cubic KCoF3
functional: vdW-DF3-opt2
remark: in its own antiferromagnetic order
total magnetic moment: 0.00 μB/formula unit

NaLi5(CO3)3 [C2]
functional: HSE06
total magnetic moment: 0.00 μB/formula unit

Ta2BSe2 [R-3m]
functional: r2SCAN+rVV10
total magnetic moment: 0.00 μB/formula unit

HfFe4Ge2 [P42/mnm]
functional: r2SCAN
total magnetic moment: 9.67 μB/formula unit

Cs3B3Se10 [P-1]
functional: r2SCAN+rVV10
total magnetic moment: 0.00 μB/formula unit

Cs2KPa2O7 [I4/mmm]
functional: r2SCAN
total magnetic moment: 0.77 μB/formula unit

NaCrSnO4 [Pmc21]
functional: r2SCAN
total magnetic moment: 0.00 μB/formula unit

C-type Tm2Si2O7
functional: PBE
remark: 4f moments left out
total magnetic moment: 0.00 μB/formula unit

YTiNbO6 [P21/c]
functional: r2SCAN
total magnetic moment: 0.00 μB/formula unit

Y2Co4Si3P [P4mm]
functional: r2SCAN
total magnetic moment: 1.36 μB/formula unit

Cs2MnO2 [Ibam]
functional: r2SCAN+U
total magnetic moment: 0.00 μB/formula unit

YTc2Si2 [I4/mmm]
functional: r2SCAN
remark: the magnetic order is undecided
total magnetic moment: 0.43 μB/formula unit

δ-phase Lu4Hf3O12
functional: r2SCAN
total magnetic moment: 0.00 μB/formula unit

La4RuPd [C2/c]
functional: r2SCAN
total magnetic moment: 0.32 μB/formula unit

NiRh2Sn [Fm-3m]
functional: rSCAN
total magnetic moment: 1.24 μB/formula unit

K2TaNbO6 [P4/mmm]
functional: HSE06
total magnetic moment: 0.00 μB/formula unit